Computed values

Q: What does r²SCAN give for Mg2Cu on an In2AsP(001) substrate?
A: The interfacial energy is 0.04 J/m2.

Task: estimate the r²SCAN result for NiSi2 on a Ga2AsSb(110) substrate.
Answer: interfacial energy 0.81 J/m2